DFT results

Cd6 S1 Se5 (P31m, #157) / DFT (PBEsol) / unit cell volume (12 atoms) 331.7 Å³